Computed values

C₁₄H₁₂F₂MnO₆ in P2₁/c; r2SCAN+rVV10; Neel temperature: 7.8 K; mean field temperature: 20 K; Curie Weiss temperature: -23 K; magnon bandwidth: 2.2 meV; fastest magnon speed: 1.2 km/s
MoTa₄S₈ in P3̄m1; r2SCAN+rVV10; spin polarisation at Fermi level: -34 %
brannerite cadmium metavanadate, vanadium interstitial; r2SCAN with HSE06 band edges (remark: further charges may be stable); emission width at 300 K (hole capture at charge +3): 0.58 eV
Zr₃ScO in Pm3̄m; r2SCAN meta-GGA; interband ε2 (0.5 eV): 43; interband ε2 (0.75 eV): 38; interband ε2 (1 eV): 25; interband ε2 (1.25 eV): 23; interband ε2 (1.5 eV): 22; interband ε2 (2 eV): 35
Cs2LiTaO4 in Cmc21; r2SCANh (remark: without LO-TO splitting); highest zone-center phonon: 884 cm⁻¹
RuGe in Pnma; r2SCAN meta-GGA; absorption of a small sphere in water (400 to 700 nm): 12 μm²/μm³; absorption of a small sphere in water (700 to 1350 nm): 4.2 μm²/μm³
Pt₂ScSr in P4/mmm; r2SCAN meta-GGA; plasma frequency: 5.59 eV; rms Fermi velocity: 7.06 ×10⁵ m/s; resistivity times mean free path: 11.8 ×10⁻¹⁶ Ω m²; lowest plasma frequency: 5.31 eV; highest plasma frequency: 5.72 eV; resistivity times mean free path along best axis: 11.7 ×10⁻¹⁶ Ω m²
Bi₄Zn₂Cu₂Ca₃ in P3̄m1; r2SCAN+rVV10; volume: 25 Å³ per atom
Th₂C₂Se in C2/c; r2SCAN meta-GGA; volume: 20 Å³ per atom
La₃Ni₂Rh₂Ge₄ in Immm, substitutionally disordered alloy; r2SCAN meta-GGA; volume: 20 Å³ per atom
ordered Sn₀.₆₂₅Ge₀.₃₇₅O in Pmm2, 2D sheet, 2 layers; r2SCAN+rVV10; computed smallest direct gap: 0.645 eV
Ta₂Mg₂O₅ in C2/m; r2SCAN meta-GGA; volume: 11 Å³ per atom
MnSeS in R3m, at 600 K; r2SCAN+rVV10; lattice thermal conductivity: 12 W/(m K); isotopically pure lattice thermal conductivity: 12 W/(m K); lattice thermal conductivity in 100 nm grains: 7.9 W/(m K); lattice thermal diffusivity: 5.7 mm²/s; isochoric heat capacity: 2.03 MJ/(m³ K); heat capacity weighted anharmonic linewidth percent of frequency: 1.1
TlKS in P2₁/m; r2SCAN+rVV10 shifted to the HSE06 gap; refractive index at 589 nm (at 40° from c): 2.55; refractive index at 589 nm (along b): 2.65; refractive index at 589 nm (at 16° from a): 2.74
Gd₅As₂O₁₀Br in C2/m; r2SCAN meta-GGA; nearest neighbours (As–O): 1.75 Å; nearest neighbours (Gd–O): 2.24 Å; nearest neighbours (O–Br): 3.18 Å
CuTaO3 in R-3c; r2SCANh (remark: without LO-TO splitting); highest zone-center phonon: 879 cm⁻¹